Calculated properties

DFT-LDA run on CoNiAl₂ in P4/mmm, #123 finished: volume of the conventional unit cell (4 atoms) = 44.78 Å³
MACE-MPA-0 (machine-learned potential) run on Ta₂Co₅NiAl₄ in I4/mmm, #139 finished: volume of the conventional unit cell (24 atoms) = 301.9 Å³
r2SCAN+U run on MnTcBr₆ in P312, #149 finished: volume of the conventional unit cell = 214.4 Å³, number of atoms in the cell = 8
DFT-LDA run on potassium phosphide in P6/mmm, #191 finished: volume of the conventional unit cell = 170.1 Å³, number of formula units Z = 1, volume per atom = 42.53 Å³
DFT (PBEsol) run on Cd₈Mg₂SeSTe₈ in P1, #1 finished: volume of the conventional unit cell = 646.5 Å³, number of formula units Z = 1
r2SCAN meta-GGA run on Cd₅Hg₂S₇ in R3m, #160 finished: volume of the conventional unit cell (hexagonal axes, Z = 3) = 1077 Å³, volume per atom = 25.65 Å³
PET-OMat-S (machine-learned potential) run on VMo3 in Fm-3m finished: volume of the conventional unit cell = 242.4 Å³, number of atoms in the cell = 16
DFT (PBE) run on hcp Al in P63/mmc finished: volume of the conventional unit cell (2 atoms) = 33.27 Å³
MACE-MPA-0 (machine-learned potential) run on RuAu₃Al₄ in P4/mmm, #123 finished: volume of the conventional unit cell (Z = 1) = 123.0 Å³, volume per atom = 15.38 Å³
PET-OMat-S (machine-learned potential) run on SnSi₃ in C2/m, #12 finished: volume of the conventional unit cell = 380.5 Å³, number of formula units Z = 4, volume per atom = 23.78 Å³
r2SCAN meta-GGA run on YPd₄Ga₃ in R3, #146 finished: volume of the conventional unit cell (hexagonal axes) = 392.9 Å³, number of atoms in the cell = 24
r2SCAN meta-GGA run on sodium magnesium hydride in R3̄c, #167 finished: volume of the conventional unit cell (hexagonal axes) = 328.8 Å³, number of atoms in the cell = 30
PET-OMat-S (machine-learned potential) run on vacancy-ordered double perovskite rubidium hexachlorostannate finished: volume of the conventional unit cell = 1141 Å³, number of formula units Z = 4
DFT (PBE) run on Mg₃Hg₃SeS₅ in Cm, #8 finished: volume of the conventional unit cell = 613.4 Å³, number of atoms in the cell = 24, volume per atom = 25.56 Å³
r2SCAN meta-GGA run on rocksalt silicon carbide finished: volume of the conventional unit cell = 65.46 Å³, number of formula units Z = 4, volume per atom = 8.183 Å³
r2SCAN+rVV10 run on Mg₂SnSiAs₄ in I4̄, #82 finished: volume of the conventional unit cell = 403.0 Å³, number of formula units Z = 2
r2SCAN meta-GGA run on Cs₂LiScCl₆ in R3̄m, #166 finished: volume of the conventional unit cell (hexagonal axes) = 1664 Å³, number of atoms in the cell = 60
vdW-DF2 run on RuSe₄ in C2/m, #12 finished: volume of the conventional unit cell (Z = 2) = 245.8 Å³, volume per atom = 24.58 Å³
r2SCAN meta-GGA run on Yb₃Pt₄ in R3̄, #148 finished: volume of the conventional unit cell (hexagonal axes) = 836.2 Å³, number of atoms in the cell = 42, volume per atom = 19.91 Å³
optB88-vdW run on CoAs2 in P21/c finished: volume of the conventional unit cell = 193.3 Å³, number of atoms in the cell = 12, volume per atom = 16.10 Å³
DFT (PBEsol) run on AgTl2AlF6 in Fm-3m finished: volume of the conventional unit cell (Z = 4) = 607.8 Å³
EAM (force field) run on alpha-tantalum metal finished: volume of the conventional unit cell (2 atoms) = 36.02 Å³, volume per atom = 18.01 Å³
r2SCAN meta-GGA run on CoRu₁₅Si₁₆ in Fm3̄m, #225 finished: volume of the conventional unit cell (Z = 4) = 1573 Å³
r2SCAN+D3(BJ) run on LaGa₄ in I4/mmm, #139 finished: volume of the conventional unit cell = 202.0 Å³, number of formula units Z = 2, volume per atom = 20.20 Å³